Simulation summary

## Pd<sub>7</sub>Fe (I4/mmm, tetragonal), (001) surface, top layer 2 Pd, then FePd
r2SCAN results
work function: 4.80 eV

## Sc<sub>2</sub>BaTe<sub>4</sub> (Cmcm, orthorhombic)
HSE06 results
calculated least direct gap: 1.25 eV
calculated band gap with spin-orbit coupling: 0.47 eV
calculated least direct gap with spin-orbit coupling: 1.09 eV

## Hf(SO4)2 (Pnma)
r2SCAN results
strongest infrared line: 1021 cm-1
strongest infrared line's intensity: 1931 km/mol
total infrared intensity: 11409 km/mol
highest polar longitudinal frequency: 1364 cm-1

## zincblende cadmium sulfide (F-43m, cubic), W interstitial defect
r²SCAN with HSE06 band edges results
remark: further charges may be stable
emission width at 300 K (electron capture at charge +4): 0.32 eV

## MgAg<sub>2</sub>Li<sub>2</sub>F<sub>6</sub> (C2/m, monoclinic)
r2SCAN results
electron mass (at 5° from the normal to the ab plane): 0.61 m_e
electron mass (along b): 0.75 m_e
electron mass (at 5° from a): 0.84 m_e

## Ir<sub>2</sub>CoScB<sub>2</sub> (Cccm, orthorhombic), (010)-plane biaxial strain: -2%
r2SCAN results
lowest optical phonon at the zone centre (negative if imaginary): -35.98 cm⁻¹

## Heusler Rh2MnGe (Fm-3m), neutral Rh vacancy, Rh-rich
r2SCAN results
unrelaxed formation energy: 1.21 eV
change of net moment: -2.7 μB

## AlAsSe (P2<sub>1</sub>/m, monoclinic)
LDA results
energy of formation: -0.50 eV/atom